| crystal | symmetry | theory | linear specific heat coefficient γ [mJ/(mol K²)] |
|---|---|---|---|
| Al4CoLu | Cmcm | PBEsol+DMFT | 5.922 |